* Sc₂CuSi₃ (Fmmm), gap: HSE06: r²SCAN, with independent particles layer thickness d (OD = 3, λ = 193 nm) 41 nm, real part of the film's complex refractive index at 193 nm 1.57, extinction coefficient κ of the film at a wavelength of 193 nm 2.60